Task: estimate the HSE06 + SOC result for conduction electrons in In2F3 in C2/m, #12.
Answer: 600 K Seebeck coefficient when doped to 1e+18 carriers per cubic centimeter -528 μV K⁻¹, 600 K Seebeck coefficient when doped to 1e+19 carriers per cubic centimeter -331 μV K⁻¹, 600 K Seebeck coefficient when doped to 1e+20 carriers per cubic centimeter -153 μV K⁻¹ and 600 K Seebeck coefficient when doped to 1e+21 carriers per cubic centimeter -47 μV K⁻¹

Task: estimate the r2SCAN result for IrAuSe4 in P2/m, #10.
Answer: convex hull distance ΔE_hull 0.0 meV atom⁻¹, E_coh 3.74 eV per atom, mass per unit volume 8.82 g/cm^3 and formation energy per atom including spin-orbit coupling -0.303 eV per atom

Task: estimate the r2SCAN result for In9Au2Sr3 in Immm, #71.
Answer: optical reflectivity R at 450 nm 65 %, optical reflectivity R at 550 nm 64 %, optical reflectivity R at 633 nm 65 % and optical reflectivity R at 650 nm 65 %

Q: What does HSE06 + SOC give for electrons in akimotoite (MgSiO3) in R-3?
A: The 600 K Seebeck coefficient when doped to 1e+18 carriers per cubic centimeter is -465 μV K⁻¹, the 600 K Seebeck coefficient when doped to 1e+19 carriers per cubic centimeter is -270 μV K⁻¹ and the 600 K Seebeck coefficient when doped to 1e+20 carriers per cubic centimeter is -104 μV K⁻¹.

Q: What does SevenNet-l3i5 (machine-learned potential) give for Ni6Pd4Co3Fe in Pm, #6?
A: The bulk modulus is 167 GPa.

Q: What does r2SCAN give for GaNi4Ti in C2/m, #12?
A: The formation enthalpy is -0.36 eV per atom.

Task: estimate the PBEsol result for PbFCl-type LaSeF in P4/nmm, #129.
Answer: elastic Debye temperature θ_D 311.5 K

Task: estimate the r2SCAN + SOC result for conduction electrons in ordered WSe0.5S1.5 in Pm, #6 (remark: The undoped crystal's own electrons and holes change the coefficient by 10 μV/K or more up to 10¹⁸ per cm³ at 900 K, and the second set's often at heavier doping and lower temperature too. Those values hang on the gap, and on giving electrons and holes the same relaxation time. r2SCAN usually makes a gap too narrow. HSE06 gives these bands a gap of 1.39 eV).
Answer: 300 K Seebeck coefficient when doped to 1e+18 carriers per cubic centimeter -506 μV K⁻¹, 300 K Seebeck coefficient when doped to 1e+19 carriers per cubic centimeter -312 μV K⁻¹, 300 K Seebeck coefficient when doped to 1e+20 carriers per cubic centimeter -141 μV K⁻¹ and 300 K Seebeck coefficient when doped to 1e+21 carriers per cubic centimeter -69 μV K⁻¹

Task: estimate the r2SCAN result for Ni3RhSi4 in Pm.
Answer: resistivity–mean free path product along the worst axis 32.6 ×10⁻¹⁶ Ω m²

Q: What does r2SCAN give for non-crystalline Co-B-W (22 at.% B and 12 at.% W, balance Co) (remark: a learned potential made the glass)?
A: The dens. is 10.3 g/cm^3.

Task: estimate the PBEsol+SOC result for Co8Ru in I4/mmm, #139.
Answer: magnetic moment 1.51 μB/atom

Q: What does r2SCAN+rVV10 give for C15H12ClN5O in P2_1, #4?
A: The average Bader volume per C atom is 10.0 Å³, the average Bader volume per H atom is 6.1 Å³, the average Bader volume per O atom is 16.4 Å³, the average Bader volume per N atom is 13.2 Å³ and the average Bader volume per Cl atom is 29.9 Å³.